DFT results

Na<sub>2</sub>N<sub>2</sub>C<sub>2</sub>SO (Pm) by rVV10 -> density 1.804 g/cm³, mean distance to the nearest neighbour 1.547 Å, lattice constant a 3.782 Å, lattice constant b 6.723 Å, lattice constant c 5.468 Å, β of the conventional cell 104.7 °
SrLa<sub>2</sub>O<sub>4</sub> (Fd-3m), lanthanum self-interstitial, under the most favorable growth conditions for the defect by r²SCAN with HSE06 band edges (remark: further charges may be stable) -> formation energy with Fermi level at valence band top (charge +3) -9.75 eV
HfTi<sub>2</sub>N<sub>4</sub> (C2/m) by r2SCAN -> net moment 0.0 μB/atom
BaCaMgSbAs (Cmc21) by r²SCAN+rVV10 shifted to the HSE06 gap -> refractive index at long wavelengths 2.92, electronic permittivity 8.53, refractive index at 589 nm 3.68, birefringence at long wavelengths 0.102, birefringence at 589 nm 0.372, onset of direct absorption at 1 per μm 1.85 eV